AlF9K3Na2 (#164) / DFT-r2SCAN / R(450 nm) 2 % / R(550 nm) 1 % / R(633 nm) 1 % / R(650 nm) 1 %
L12 Co3Ta (#221) / DFT-r2SCAN / crystal density 12.54 g cm⁻³ / density of states at the Fermi level 0.67 per eV per atom [measured: density = 12.25 g/cm³ (α, Cu3Au type, X-ray density, metastable phase, X-ray diffraction)]
FeHfMnTi (#99) / DFT-r2SCAN / mean atoms-in-molecules (AIM) charge on Hf 1.04 e / mean atoms-in-molecules (AIM) charge on Ti 1.11 e / mean atoms-in-molecules (AIM) charge on Mn -0.88 e / mean atoms-in-molecules (AIM) charge on Fe -1.27 e
BSe (#166) / rev-vdW-DF2 / atomic volume 16.4 Å^3/atom